* Ca$_{2}$N [#166]: r2SCAN meta-GGA phonon-limited resistivity at 300 K along the best direction 6.67 μΩ cm
* BaInO [#51], spin-orbit: if heavy: r2SCAN meta-GGA phonon-limited resistivity at 300 K along the best direction 24.86 μΩ cm, ratio of the highest to the lowest resistivity by direction 180.20, phonon-limited resistivity at 77 K by Ziman's formula in r2SCAN, with any correction for spin-orbit coupling 8.97 μΩ cm, rise of the phonon-limited resistivity with temperature at 300 K in r2SCAN, with any correction for spin-orbit coupling 0.344 % per K, Drude lifetime of the electrons at 300 K in r2SCAN, with any correction for spin-orbit coupling 6.1 fs, plasma energy in r2SCAN, with any correction for spin-orbit coupling 4.42 eV
* Nb3B3C [Cmcm]: DFT (PBEsol) phonon-limited resistivity at 300 K along the best direction 19.29 μΩ cm, ratio of the highest to the lowest resistivity by direction 2.33, phonon-limited resistivity at 77 K by Ziman's formula 2.45 μΩ cm, rise of the phonon-limited resistivity with temperature at 300 K 0.429 % per K, Drude lifetime of the electrons at 300 K 12.2 fs, plasma energy in PBEsol 4.06 eV
* ScTiB$_{4}$ [#191]: DFT (PBEsol) phonon-limited resistivity at 300 K along the best direction 6.12 μΩ cm, ratio of the highest to the lowest resistivity by direction 1.22, phonon-limited resistivity at 77 K by Ziman's formula 0.14 μΩ cm, rise of the phonon-limited resistivity with temperature at 300 K 0.564 % per K, Drude lifetime of the electrons at 300 K 26.6 fs, plasma energy in PBEsol 5.31 eV